DFT results

Ac2SnCl2 (space group P-3m1, No. 164)
functional: r2SCAN+rVV10
energy separation between the two highest valence bands: 0.00 eV

Sr2Hf3O8 (space group C2/m, No. 12), at 3 GPa
functional: GW (G0W0 from HSE06)
calculated energy band gap: 6.72 eV

ZrTaN (space group P4/nmm, No. 129)
functional: PBEsol+SOC
phonon cutoff energy: 73 meV

HgCdO2 (space group R-3m, No. 166)
functional: DFT-r2SCAN
effective mass of conduction electrons within the a–b plane: 0.43 m_e
electron effective mass me* along the c direction: 0.24 m_e

AgCd2InSe4 (space group I-42m, No. 121), Ag-on-Cd antisite defect, in the growth that favours it most
functional: r2SCAN+rVV10 with HSE06 band edges
formation energy at the VBM for charge state 0: 0.95 eV
formation energy at the VBM for charge state -1: 1.11 eV

RbGaZrBr6 (space group P-31c, No. 163)
functional: DFT-HSE06
calculated smallest valence-to-conduction band separation at the same k-point: 2.94 eV
calculated band gap in the presence of spin-orbit coupling: 2.84 eV

Ta3Co2Cu3 (space group P-62m, No. 189)
functional: MACE-MPA-0 (machine-learned potential)
Voigt–Reuss–Hill shear modulus: 62.23 GPa
Young's modulus E in the Hill approximation: 165.9 GPa
elastic stiffness coefficient c11: 250.3 GPa
elastic stiffness coefficient c12: 107.5 GPa
elastic stiffness coefficient c13: 140.8 GPa
elastic stiffness coefficient c33: 209.4 GPa

PtNiGe (space group P4/nmm, No. 129)
functional: DFT-r2SCAN
intrinsic resistivity at 300 K: 11.4 uOhm cm